Calculated properties

When LaMg2Ag2Sn2 [R-3m] is calculated with r2SCAN meta-GGA, the C11 is 137 GPa, the C12 is 40.0 GPa, the C13 is 33.6 GPa, the C33 is 103 GPa, the C44 is 32.1 GPa and the C14 is 24.2 GPa.
We ran r²SCAN+U+rVV10 on monoclinic lithium manganese bromide Li<sub>3</sub>MnBr<sub>6</sub> [P2<sub>1</sub>/c, monoclinic] and found that its principal component of the electric field gradient at the manganese site is -0.50 ×10²¹ V/m², its η of the EFG at Mn is 0.70, its magnitude of C<sub>Q</sub>(Mn) is 4.00 MHz and its max. NQR freq. (Mn) is 1.11 MHz.
When tetragonal CaYAlO<sub>4</sub> (CALYO) [I4mm, tetragonal] is calculated with r2SCAN meta-GGA (remark: signs depend on the cell's orientation), the SHG coefficient d<sub>33</sub> is 2.60 pm/V and the SHG coefficient d<sub>31</sub> is -1.35 pm/V.
We ran r2SCAN meta-GGA on tetragonal Zn-In compound ZnIn<sub>4</sub> [I4/m, tetragonal] and found that its average Bader volume of Zn is 20.1 Å³ and its average Bader volume of In is 24.9 Å³.
When orthorhombic magnesium scandium sulfide Mg<sub>3</sub>ScS<sub>4</sub> [Cmmm, orthorhombic] is calculated with GGA-PBEsol, the λ<sub>ep</sub> is 0.206 and the electron mean free path λ (300 K) is 8.307 nm.
We ran r2SCAN meta-GGA on tetragonal barium palladium gallium germanide BaPdGa<sub>2</sub>Ge [I4mm, tetragonal] and found that its imaginary part of the dielectric constant due to interband transitions at 0.5 eV is 45, its imaginary part of the dielectric constant due to interband transitions at 0.75 eV is 22, its imaginary part of the dielectric constant due to interband transitions at 1 eV is 14, its imaginary part of the dielectric constant due to interband transitions at 1.25 eV is 15, its imaginary part of the dielectric constant due to interband transitions at 1.5 eV is 18 and its imaginary part of the dielectric constant due to interband transitions at 2 eV is 20.
When trigonal gadolinium thulium silver oxide GdTmAg<sub>2</sub>O<sub>4</sub> [P-3m1, trigonal] is calculated with HSE06 hybrid DFT (remark: 4f levels left out), the calculated E<sub>g</sub>^dir is 3.82 eV.
When GaAlTeO6 [P42nm] is calculated with r2SCAN meta-GGA, the powder d<sub>eff</sub> is 0.35 pm/V, the largest second-harmonic generation d coefficient for all-parallel polarisations is 0.58 pm/V and the Miller δ is 0.016 pm/V.
We ran r²SCAN+rVV10 on tetragonal barium calcium manganese oxide BaCaMnO<sub>4</sub> [I4mm, tetragonal] (+1.5% uniaxial strain along [001], other dimensions held) and found that its total magnetic moment per atom is 0.00 μB/atom.
When orthorhombic strontium arsenide SrAs [Immm, orthorhombic] is calculated with r²SCAN+rVV10, the number of 4s electrons per arsenic atom in filled states is 1.7, the mean energy of the filled arsenic 4s states measured from the valence band edge is -10.63 eV, the number of 4p electrons per arsenic atom in filled states is 4.5 and the mean energy of the filled arsenic 4p states measured from the valence band edge is -2.54 eV.
When V3Mn2Al3 [Immm] is calculated with r2SCAN meta-GGA, the imaginary part of the dielectric constant due to interband transitions at 0.5 eV is 40, the imaginary part of the dielectric constant due to interband transitions at 0.75 eV is 31, the imaginary part of the dielectric constant due to interband transitions at 1 eV is 27, the imaginary part of the dielectric constant due to interband transitions at 1.25 eV is 24, the imaginary part of the dielectric constant due to interband transitions at 1.5 eV is 21 and the imaginary part of the dielectric constant due to interband transitions at 2 eV is 21.
We ran r2SCAN meta-GGA on Fe<sub>0.78</sub>B<sub>0.14</sub>Hf<sub>0.08</sub> metallic glass (remark: a learned potential made the glass) and found that its harmonic vibrational heat capacity per unit mass at 500 K is 0.400 J g⁻¹ K⁻¹ and its harmonic vibrational heat capacity per unit mass at 600 K is 0.406 J g⁻¹ K⁻¹.